Calculated properties

We ran r2SCAN on lanthanum formate in R3m, No. 160 and found that its electron Frohlich coupling is 5.39, its electron polaron binding is 286 meV, its electron polaron mass is 11 m_e, its hole Frohlich coupling is 8.16 and its mean longitudinal polar phonon is 49 meV.